Simulation summary

DFT-r2SCAN run on SrLa2Nb2O9 [R32] (remark: the crystal is unstable) finished: energy given off on taking up solid Si = 3.13 eV per Si atom